{"formula": "ordered PbZr0.75Ti0.25O3", "sg": "Cm, monoclinic", "xc": "r²SCAN", "RI for light linearly polarised in the direction θ = 48° (from z), φ = 180° (from x)": 2.309, "index of refraction for b-polarized light": 2.394, "RI for light linearly polarised in the direction θ = 42° (from z), φ = 0° (from x)": 2.399}